| formula | space group | functional | remark | ΔE relative to the CsCl-type structure [meV/atom] |
|---|---|---|---|---|
| rhombohedral cesium bromide (CsBr) | R3m | WC | doubtful: it includes the strain energy of another functional's geometry | 12.96 |